r²SCAN gives tetragonal Ta₂FeB₂ (space group No. 127) an average Ta Bader charge of 1.35 e, an average Fe Bader charge of -0.12 e and an average B Bader charge of -1.29 e.
r²SCAN gives LaNiZn2 (space group Cmcm) an average La Bader charge of 1.31 e, an average Ni Bader charge of -0.71 e and an average Zn Bader charge of -0.30 e.
r²SCAN+rVV10 predicts that monoclinic K₃Nd₃P₄S₁₆ (space group No. 15) has an average K Bader charge of 0.85 e, an average Nd Bader charge of 1.98 e, an average P Bader charge of 1.59 e and an average S Bader charge of -0.93 e.
r²SCAN predicts that trigonal RbK₃(SeO₄)₂ (space group No. 164) has an average Rb Bader charge of 0.89 e, an average K Bader charge of 0.89 e, an average Se Bader charge of 2.95 e and an average O Bader charge of -1.18 e.
r²SCAN+U predicts that monoclinic Ba₂Nd₂Co₄O₁₁ (space group No. 10) has an average Ba Bader charge of 1.57 e, an average Nd Bader charge of 2.23 e, an average Co Bader charge of 1.55 e and an average O Bader charge of -1.26 e.
r²SCAN+rVV10 gives monoclinic Ca₅MgCl₁₂ (space group No. 12) an average Ca Bader charge of 1.59 e, an average Mg Bader charge of 1.75 e and an average Cl Bader charge of -0.81 e.
r²SCAN gives LaIn7 (space group Fm-3m) an average La Bader charge of 1.20 e and an average In Bader charge of -0.17 e.
r²SCAN predicts that Heusler ScAu₂Al has an average Sc Bader charge of 1.65 e, an average Au Bader charge of -1.51 e and an average Al Bader charge of 1.37 e.
r²SCAN predicts that orthorhombic Mo₂IrB₂ (space group No. 58) has an average Mo Bader charge of 0.94 e, an average Ir Bader charge of -0.83 e and an average B Bader charge of -0.52 e.
r²SCAN predicts that tetragonal BaCaF₄ (space group No. 141) has an average Ba Bader charge of 1.70 e, an average Ca Bader charge of 1.71 e and an average F Bader charge of -0.85 e.
r²SCAN+rVV10 predicts that monoclinic Tl₃YPu₂Te₆ (space group No. 12) has an average Tl Bader charge of 0.49 e, an average Y Bader charge of 1.85 e, an average Pu Bader charge of 1.58 e and an average Te Bader charge of -1.08 e.
r²SCAN predicts that orthorhombic Hf₂Cr₄Si₅ (space group No. 72) has an average Hf Bader charge of 1.44 e, an average Cr Bader charge of 0.47 e and an average Si Bader charge of -0.95 e.
r²SCAN+rVV10 gives rhombohedral Bi₆SnTe₁₀ (space group No. 166) an average Bi Bader charge of 0.77 e, an average Sn Bader charge of 0.72 e and an average Te Bader charge of -0.53 e.
r²SCAN predicts that Sc2AgZn (space group Fm-3m) has an average Sc Bader charge of 1.51 e, an average Ag Bader charge of -1.68 e and an average Zn Bader charge of -1.34 e.
r²SCAN+U gives trigonal NiPdIrO₆ (space group No. 163) an average Ni Bader charge of 1.45 e, an average Pd Bader charge of 1.54 e, an average Ir Bader charge of 2.24 e and an average O Bader charge of -0.87 e.
r²SCAN gives orthorhombic EuZrS₃ (space group No. 62) an average Eu Bader charge of 1.58 e, an average Zr Bader charge of 2.16 e and an average S Bader charge of -1.25 e.